First-principles data

- MnPt12Ga3 (P4/mmm, No. 123): r²SCAN magnetic moment 0.00 μ_B/atom
- Bi2Ti3O9 (P2_1/m, No. 11): r2SCANh magnetic moment 0.00 μ_B/atom
- Fr2NpF6 (P-3m1): r2SCAN+U magnetic moment 0.33 μ_B/atom
- Y2CoAgC (P4/mmm): r²SCAN magnetic moment 0.00 μ_B/atom